DFT results

olivine Lu2S4Zn by r²SCAN → unit-cell volume (28 atoms) 635.0 Å³
Cd6SSeTe8Zn4 (space group P1, no. 1) by GGA-PBEsol → unit-cell volume 598.9 Å³, number of atoms in the cell 20
IrPd2AgO6 (space group R3) by HSE → unit-cell volume (hexagonal axes) 349.1 Å³, number of formula units Z 3
BiSb2Sn (space group R3m, no. 160) by r²SCAN+rVV10 → unit-cell volume (hexagonal axes, Z = 3) 371.0 Å³
B4SZr3 (space group R-3m, no. 166) by r²SCAN → unit-cell volume (hexagonal axes) 289.9 Å³, number of atoms in the cell 24
MoPd7 (space group I4/mmm, no. 139) by r²SCAN → unit-cell volume 238.4 Å³, number of atoms in the cell 16
CdFeOS (space group R3m, no. 160) by PET-OMat-S (machine-learned potential) (remark: doubtful: it relaxed to a cell whose proportions differ from the given one's by over 8%) → unit-cell volume (hexagonal axes) 184.0 Å³, number of atoms in the cell 12
Al4As2PSb (space group P-4m2, no. 115) by PET-OMat-S (machine-learned potential) → unit-cell volume (8 atoms) 194.9 Å³, volume per atom 24.36 Å³